DFT results

We ran DFT (r2SCAN) on La₃Sn₂Zn₃ in Cmcm and found that its reflectivity at 450 nm is 45 %, its reflectivity at 550 nm is 47 %, its reflectivity at 633 nm is 48 % and its reflectivity at 650 nm is 48 %.